Computed values

Pd₃P₂S₈ [P3̄m1], Cu interstitial (Cuᵢ); r²SCAN+rVV10 with HSE06 band edges; unpaired-electron count n_unp at a net charge of +1: 0.00; unpaired-electron count n_unp at a net charge of 0: 1
Hf₃Si [Pm3̄n], Ta atom occupying a Hf lattice site (Ta_{Hf}), 1 in 24; BEEF-vdW (remark: doubtful: it includes the strain energy of another functional's geometry); energy of substitution: 0.1 eV